compound  space group  method  result
AuSi2As4  I-42m, No. 121  DFT (r2SCAN)  field gradient's asymmetry (Si) 0.00; field gradient Vzz (As) 11.8 ×10²¹ V/m²; field gradient's asymmetry (As) 0.47; quadrupole coupling size (As) 89.0 MHz; highest NQR line (As) 46.1 MHz
KCaMoF6  P-31c, No. 163  r2SCAN+U  nearest neighbours (Mo–F) 2.07 Å; nearest neighbours (Ca–F) 2.27 Å; nearest neighbours (K–F) 2.65 Å